First-principles data

Calculations on Hf1 Pd6 Sn1 [Fm-3m] with PET-OMAD-S (machine-learned potential) yield an average linear thermal expansion coefficient at room temperature of 17.93 ppm/°C, a Gruneisen gamma at room temperature of 3.476, a constant-pressure heat capacity at room temperature of 203.20 J/(mol K) and a S_298.15 of 300.96 J/(mol K).